KAg2MnCl8 (P-1); r2SCAN+U+rVV10; spacing between the uppermost valence band and the next one of like spin 0.11 eV